According to r2SCAN meta-GGA, MnFeCo2 [Fm-3m] has a unit cell volume (Z = 4) of 184.0 Å³.
At the SevenNet-l3i5 (machine-learned potential) level, ZrSi2O6 [C222, no. 21] shows a volume of the unit cell of 316.4 Å³ and a number of atoms in the cell of 18.
According to SevenNet-0 (machine-learned potential), Pb3Hg3STe5 [Pmmm, no. 47] has a unit cell volume (Z = 1) of 375.1 Å³.
According to DFT-LDA, AlBCTe [P3m1] has a unit-cell volume of 57.41 Å³ and a number of formula units Z of 1.
According to r2SCAN meta-GGA, Mn2RhP2 [P-4m2, no. 115] has a volume of the unit cell (Z = 1) of 71.10 Å³.
According to r2SCAN meta-GGA, Ba3Nd8HgPd4O20 [I4/m] has a volume of the unit cell of 1076 Å³ and a number of formula units Z of 2.
At the GGA-PBE level, Pt2Mo-type VNi2 [Immm, no. 71] shows a unit-cell volume of 68.83 Å³ and a number of atoms in the cell of 6.
At the r²SCAN+D4 level, BaGa2B2O7 [R32, no. 155] shows a cell volume (hexagonal axes, Z = 3) of 560.1 Å³ and a volume per atom of 15.56 Å³.
At the HSE06 hybrid DFT level, LiIrS2 [P3m1] shows a cell volume V (Z = 1) of 68.42 Å³ and a volume per atom of 17.11 Å³.
At the rVV10 level, Pb2Sn2Se3Te [Amm2, no. 38] shows a unit cell volume of 485.0 Å³ and a number of atoms in the cell of 16.
At the HSE06 hybrid DFT level, Ti4Pt5Pd [P4/mmm, no. 123] shows a unit cell volume (Z = 1) of 151.3 Å³.
At the N12 level, SrCaSc2Sb2O2 [Pmm2, no. 25] shows a conventional cell volume of 189.1 Å³ and a number of formula units Z of 1.